Calculated properties

According to r2SCAN+rVV10, Y<sub>5</sub>Sb<sub>4</sub>Te in No. 139 has a volume of the unit cell (20 atoms) of 588.6 Å³.

According to EAM (force field), Au<sub>5</sub>Pd<sub>4</sub> in No. 139 has a unit cell volume (Z = 2) of 287.3 Å³.

At the r2SCAN+rVV10 level, Ga<sub>2</sub>Nb<sub>2</sub>Ta in No. 127 shows a unit cell volume (10 atoms) of 165.1 Å³.

At the r²SCAN level, Cu2HgTiTe4 in I-42m shows a cell volume (16 atoms) of 463.4 Å³.

At the GGA-PBEsol level, Co<sub>2</sub>Zn<sub>2</sub>N in No. 123 shows a cell volume (5 atoms) of 54.12 Å³.

At the r²SCAN level, TiBeO<sub>3</sub> in No. 9 shows a unit cell volume (20 atoms) of 235.6 Å³ and a volume per atom of 11.78 Å³.

At the PET-OMat-S (machine-learned potential) level, Ti2HfCN2 in P-3m1 shows a unit cell volume of 63.59 Å³, a number of formula units Z of 1 and a volume per atom of 10.60 Å³.

According to r2SCAN+rVV10, PuAc<sub>3</sub>Rb<sub>4</sub>Te<sub>8</sub> in No. 166 has a unit cell volume (hexagonal axes, 48 atoms) of 2011 Å³.

At the r²SCAN level, Th<sub>16</sub>CoNi<sub>14</sub>CuN<sub>32</sub> in No. 87 shows a cell volume V of 1641 Å³ and a number of formula units Z of 2.

According to r2SCAN+rVV10, Zr<sub>2</sub>C in No. 164 has a unit-cell volume of 51.75 Å³ and a number of formula units Z of 1.

According to r²SCAN, Mn5CoZn4 in P4/mmm has a unit cell volume of 138.3 Å³ and a number of formula units Z of 1.

At the GGA-PBEsol level, Li2PbSnS2Se2 in C2 shows a unit cell volume (Z = 2) of 373.0 Å³.

At the r²SCAN level, ZnNi<sub>20</sub>Sc<sub>2</sub>B<sub>6</sub> in No. 225 shows a unit cell volume of 1154 Å³, a number of atoms in the cell of 116 and a volume per atom of 9.950 Å³.

At the r²SCAN level, NbScH<sub>4</sub> in No. 123 shows a unit-cell volume of 49.92 Å³, a number of formula units Z of 1 and a volume per atom of 8.320 Å³.

At the RPBE level, huebnerite MnO4W shows a unit cell volume (Z = 2) of 145.7 Å³.

At the r²SCAN level, ordered Sn<sub>0.2</sub>Si<sub>0.8</sub> in No. 12 shows a unit cell volume of 453.9 Å³ and a number of atoms in the cell of 20.

According to rev-vdW-DF2, ThSe<sub>2</sub> in No. 38 has a unit cell volume of 1064 Å³ and a number of atoms in the cell of 42.

According to GGA-PBEsol, wurtzite MnTe (remark: not the ground state) has a volume of the unit cell (4 atoms) of 122.5 Å³.

At the GGA-PBEsol level, Zr<sub>3</sub>C<sub>2</sub>N in No. 12 shows a unit cell volume of 149.6 Å³ and a number of atoms in the cell of 12.

According to PET-OMat-S (machine-learned potential), Co<sub>2</sub>RuTa in No. 123 has a volume of the conventional unit cell (4 atoms) of 51.92 Å³.

At the MACE-MPA-0+D3(BJ) (machine-learned potential) level, Mg<sub>4</sub>KSb<sub>3</sub> in No. 166 shows a cell volume (hexagonal axes) of 692.9 Å³, a number of atoms in the cell of 24 and a volume per atom of 28.87 Å³.

According to r²SCAN, AlAu<sub>3</sub>Pd<sub>3</sub>Ni in No. 15 has a unit cell volume of 486.1 Å³ and a number of atoms in the cell of 32.

According to GFN1-xTB (tight binding), Pb4SSe3 in P4/mmm has a conventional cell volume (8 atoms) of 200.8 Å³.

According to PET-MAD-S 1.6 (machine-learned potential), BiIn<sub>2</sub>LiSe<sub>2</sub> in No. 119 has a volume of the unit cell of 360.1 Å³ and a number of atoms in the cell of 12.